r2SCAN+SOC run on W4TiC5 (space group P-6m2) (remark: other calculations of this phase find no net moment) finished: total magnetic moment = 0.56 μB per formula unit
DFT-r2SCAN run on W3Co8Al (space group R3m) (remark: another spin order may be lower) finished: total magnetic moment = 13.03 μB per formula unit
DFT (LDA) run on spinel cobalt orthotitanate (space group Fd-3m, #227) finished: total magnetic moment = 2.00 μB per formula unit
r2SCAN+rVV10 run on Ba3Zr2S7 (space group P21/m) finished: total magnetic moment = 0.00 μB per formula unit
DFT-PBEsol run on tetragonal Mn₂Zr₂CSi₂ (space group I4/mmm, #139) (remark: another spin order may be lower) finished: total magnetic moment = 1.82 μB per formula unit
DFT-r2SCAN run on tetragonal MgPd₄ (space group I4/m, #87) finished: total magnetic moment = 0.00 μB per formula unit
DFT-r2SCAN run on monoclinic TlSbSe₂ (space group C2/c, #15) finished: total magnetic moment = 0.00 μB per formula unit
DFT-r2SCAN run on rhombohedral Ca₂Mn₂Ni₁₅ (space group R-3m, #166) finished: total magnetic moment = 16.33 μB per formula unit
DFT-r2SCAN run on cubic Mg₃Al (space group Pm-3m, #221) finished: total magnetic moment = 0.00 μB per formula unit
r2SCAN+rVV10 run on monoclinic Rb₃ErO₃ (space group C2/m, #12) (remark: 4f moments left out) finished: total magnetic moment = 0.00 μB per formula unit
DFT-r2SCAN run on trigonal BaIn₂Ge₆As₂ (space group P-3m1, #164) finished: total magnetic moment = 0.00 μB per formula unit
HSE06+D3 run on monoclinic Mg₇Ga₈SnSe₁₂S₈ (space group Pc, #7) finished: total magnetic moment = 0.00 μB per formula unit
DFT-r2SCAN run on YNiRu2C (space group P4/mmm) finished: total magnetic moment = 1.02 μB per formula unit
DFT-r2SCAN run on orthorhombic LiNiN (space group Pmc2₁, #26) finished: total magnetic moment = 0.00 μB per formula unit
DFT-r2SCAN run on triclinic C₁₀H₆Br₂CuI₄N₂ (space group P-1, #2) finished: total magnetic moment = 1.0 μB per formula unit
DFT (LDA) run on cubic VFe₃ (space group Pm-3m, #221) (remark: doubtful; another spin order may be lower) finished: total magnetic moment = 3.47 μB per formula unit
r2SCAN+U run on triclinic CdNi₂O₅ (space group P-1, #2) finished: total magnetic moment = 0.00 μB per formula unit
r2SCAN+rVV10 run on trigonal BiGeSe₄ (space group P3, #143) finished: total magnetic moment = 0.00 μB per formula unit
DFT-r2SCAN run on monoclinic Ag₂NiO₂ (space group C2/m, #12) (remark: the magnetic order is undecided) finished: total magnetic moment = 0.00 μB per formula unit
r2SCAN+rVV10 run on tetragonal La₃Bi₂Te₃ (space group P4/nmm, #129) finished: total magnetic moment = 0.00 μB per formula unit
DFT-r2SCAN run on cubic WMo₃ (space group Fm-3m, #225) finished: total magnetic moment = 0.00 μB per formula unit
HSEsol run on hexagonal MnPtGa (space group P63/mmc) finished: total magnetic moment = 4.3 μB per formula unit
DFT-PBEsol run on monoclinic Ni₃Sn₄ (space group C2/m, #12) finished: total magnetic moment = 0.00 μB per formula unit
HSE06+D3 run on tetragonal CuZn₂AlTe₄ (space group I-42m, #121) finished: total magnetic moment = 0.00 μB per formula unit
DFT-r2SCAN run on La2GdAl3F18 (space group Immm) (remark: another spin order may be lower) finished: total magnetic moment = 7.00 μB per formula unit
DFT-r2SCAN run on Hf2FeB2 (space group P4/mbm) finished: total magnetic moment = 0.00 μB per formula unit
DFT-PBEsol run on cubic RuPtMn₂ (space group F-43m, #216) (remark: not the ground state; doubtful) finished: total magnetic moment = 4.51 μB per formula unit
DFT-r2SCAN run on orthorhombic Zn₃AlSbTe₃ (space group Pmn2₁, #31) finished: total magnetic moment = 0.00 μB per formula unit
DFT-r2SCAN run on K2PtI2F2 (space group Immm) finished: total magnetic moment = 0.00 μB per formula unit
DFT-r2SCAN run on tetragonal Sr₃NiH₂O₃ (space group P4/mmm, #123) finished: total magnetic moment = 0.00 μB per formula unit
DFT-r2SCAN run on orthorhombic CaCu₃Zn₂ (space group Cmmm, #65) finished: total magnetic moment = 0.00 μB per formula unit
r2SCAN+rVV10 run on ErSI (space group R-3m) (remark: 4f moments left out) finished: total magnetic moment = 0.00 μB per formula unit